Simulation summary

| Formula | Space group | Functional | Volume of the unit cell [Å³] | Number of atoms in the cell |
|---|---|---|---|---|
| Ba2ZrTiO6 | Pmm2 | SevenNet-l3i5+D3(BJ) (machine-learned potential) | 142.0 | 10 |